Calculated properties

Cu3O5Sr2 [Cmmm, orthorhombic] by PBEsol+DMFT -> Sommerfeld constant 10.53 mJ/(mol K²)
C4MoSiTi2 [P3m1, trigonal] by PBEsol+DMFT -> Sommerfeld constant 5.928 mJ/(mol K²)